Q: What does r2SCAN+rVV10 give for C6H8KN5O2 in C2/c?
A: The ω_max is 3411 cm-1, the highest zone-center longitudinal optical phonon frequency is 3411 cm-1, the mean vibrational frequency is 1045 cm-1, the Debye temperature from the mean phonon frequency is 2004 K, the largest frequency gap in the phonon band structure is 1425 cm-1 and the zero-point energy is 194.3 meV per atom.

Task: estimate the DFT-HSE06 result for Cs2RbMo3F12 (cesium rubidium molybdenum fluoride) in R-3m.
Answer: calculated band gap 3.4 eV

Task: estimate the DFT-r2SCAN result for Ti2GaN (titanium gallium nitride) in R-3m.
Answer: electrical resistivity at 300 K 24 uOhm cm

Q: What does DFT-r2SCAN give for TlSc4S3 (thallium scandium sulfide) in P63/mmc?
A: The magnetic moment per atom is 0.0 μB per atom.